DFT (r2SCAN) predicts that Li<sub>3</sub>O<sub>4</sub>Ta [P2/c] has an E<sub>coh</sub> (SOC) of 5.66 eV atom⁻¹.
r2SCAN+rVV10 gives NaHfCl14 [P1] an E<sub>coh</sub> (SOC) of 2.57 eV atom⁻¹.
DFT (r2SCAN) predicts that HfRhSc<sub>2</sub> [P4/mmm] has an E<sub>coh</sub> (SOC) of 5.28 eV atom⁻¹.
r2SCAN+rVV10 predicts that F<sub>8</sub>OOs<sub>2</sub> [C2/m] has an E<sub>coh</sub> (SOC) of 4.23 eV atom⁻¹.